hexagonal BaGeTeO$_{6}$ (No. 188) by r²SCAN+rVV10 → net magnetic moment 0.00 μB per formula unit